{"compound": "rhombohedral Al₂O₃(0001) covered by hexagonal MoS₂(0001)", "method": "r2SCAN+rVV10", "ideal work of separation [J/m^2]": 0.47, "shortest distance across the interface [Å]": 2.79, "interface dipole [eV]": -0.60}
{"compound": "4H SiC(101̄0) covered by hexagonal Ti₂AlN(0001)", "method": "r2SCAN+rVV10", "remark": "this method failed a lab check: work of separation", "ideal work of separation [J/m^2]": 4.65}
{"compound": "cubic TiC(100) covered by cubic ScRh₃(100)", "method": "r2SCAN+rVV10", "ideal work of separation [J/m^2]": 3.56, "shortest distance across the interface [Å]": 2.05, "contact potential difference [eV]": 0.349}
{"compound": "Sb(0001) on TaB(101) (CrB structure)", "method": "r2SCAN+rVV10", "ideal work of separation [J/m^2]": 1.50, "work of adhesion (lesser of the work of separation and twice the metal surface energy) [J/m^2]": 0.60, "contact angle [°]": 0, "interfacial separation [Å]": 1.88}
{"compound": "monoclinic HfZrO₄(102) [ferroelectric hafnia (210)] covered by rhombohedral CaPtF₆(011̄2)", "method": "r2SCAN+rVV10", "ideal work of separation [J/m^2]": 1.06, "shortest distance across the interface [Å]": 2.10, "interface dipole [eV]": 0.30}
{"compound": "monoclinic As₂Se₃(010) covered by trigonal Sc₂C(0001)", "method": "r2SCAN+rVV10", "remark": "this method failed a lab check: work of separation", "ideal work of separation [J/m^2]": 2.95}
{"compound": "hexagonal BaAgSb(0001) covered by cubic Co(111)", "method": "r2SCAN+rVV10", "remark": "this method failed a lab check: work of separation", "ideal work of separation [J/m^2]": 0.883}
{"compound": "Pnma Co2Si(001) on P4/nmm PbBrF(001)", "method": "r2SCAN+rVV10", "remark": "this method failed a lab check: work of separation", "ideal work of separation [J/m^2]": 0.65}
{"compound": "hexagonal Ti₂AlN(0001) covered by hexagonal Ti₂InN(0001), lattice match 2", "method": "r2SCAN+rVV10", "ideal work of separation [J/m^2]": 5.33, "shortest distance across the interface [Å]": 2.95, "contact potential difference [eV]": -0.0832}
{"compound": "Fm-3m CaF2(110) on F-43m TbNiSb(110)", "method": "r2SCAN+rVV10", "ideal work of separation [J/m^2]": 0.80, "shortest distance across the interface [Å]": 2.32, "interface dipole [eV]": -2.22}
{"compound": "Pb(001) bonded to RhSi(110)", "method": "r2SCAN+rVV10", "ideal work of separation [J/m^2]": 1.24, "work of adhesion (lesser of the work of separation and twice the metal surface energy) [J/m^2]": 0.93, "contact angle [°]": 0, "interfacial separation [Å]": 2.04}
{"compound": "orthorhombic Cu₂CdGeS₄(010) covered by trigonal La₂O₂S(011̄1)", "method": "r2SCAN+rVV10", "ideal work of separation [J/m^2]": 0.47, "shortest distance across the interface [Å]": 2.02, "interface dipole [eV]": -0.82}
{"compound": "tetragonal Rb₂HgO₂(001) covered by monoclinic As₂Te₃(100)", "method": "r2SCAN+rVV10", "ideal work of separation [J/m^2]": 0.18, "shortest distance across the interface [Å]": 3.17, "interface dipole [eV]": 1.35}
{"compound": "cubic Ag₂O(110) covered by monoclinic Nb₂O₅(001)", "method": "r2SCAN+rVV10", "ideal work of separation [J/m^2]": 1.33, "shortest distance across the interface [Å]": 1.94, "interface dipole [eV]": 1.88}
{"compound": "Fm-3m ThN(100) on P63/mmc BN(0001)", "method": "r2SCAN+rVV10", "remark": "this method failed a lab check: work of separation", "ideal work of separation [J/m^2]": 0.596}
{"compound": "Fm-3m VN(100) on Fm-3m Cs2ZrCl6(100)", "method": "r2SCAN+rVV10", "remark": "this method failed a lab check: work of separation", "ideal work of separation [J/m^2]": 0.214}